IrTe2 (space group C2/m, monoclinic) / PBEsol / unit-cell volume: 424.5 Å³ / number of atoms in the cell: 18
Ba4CuTi3O12 (space group C2/m, monoclinic) / r2SCAN+U / unit cell volume (40 atoms): 533.2 Å³
Ag3NbS2Te2 (space group Cmm2, orthorhombic) / PBE / conventional cell volume (Z = 2): 449.2 Å³ / volume per atom: 28.07 Å³
antiperovskite Mn3HgN / r2SCAN / unit cell volume (Z = 1): 68.95 Å³
Cs2PdS2 (space group Immm) / MS1 / volume of the unit cell (Z = 2): 300.7 Å³
ScCoP (space group Pnma, orthorhombic) / r2SCAN / volume of the conventional unit cell: 164.2 Å³ / number of formula units Z: 4
La8ZnGa16O35 (space group C2/m, monoclinic) / HSE06 / unit cell volume (Z = 2): 1621 Å³ / volume per atom: 13.51 Å³
Cu2IrMg (space group P4/mmm) / r2SCAN+SOC / volume of the conventional unit cell: 53.16 Å³ / number of formula units Z: 1
K3PaO4 (space group Cmmm, orthorhombic) / HSE06 / unit-cell volume (16 atoms): 292.3 Å³
La3Ni3Sn4 (space group I-43d, cubic) / r2SCAN / cell volume V: 939.2 Å³ / number of formula units Z: 4 / volume per atom: 23.48 Å³
MgAg2GeTe4 (space group C2, monoclinic) / HSE06 / cell volume V (16 atoms): 512.5 Å³
Al4Se3SCl4 (space group P3m1) / PET-OMAD-S+D3(BJ) (machine-learned potential) / cell volume (12 atoms): 285.6 Å³ / volume per atom: 23.80 Å³
Pb3SeTe2 (space group P-3m1, trigonal) / MACE-MPA-0 (machine-learned potential) / volume of the unit cell (Z = 1): 201.9 Å³
CdZn4Te5 (space group I-4, tetragonal) / PET-OMat-S (machine-learned potential) / cell volume: 615.9 Å³ / number of formula units Z: 2
Y2AgZn4Ga3 (space group P-4m2, tetragonal) / HISS / unit cell volume: 185.1 Å³ / number of formula units Z: 1
Ni2InSn3 (space group Pn-3m, cubic) / r2SCAN / unit cell volume: 237.7 Å³ / number of atoms in the cell: 12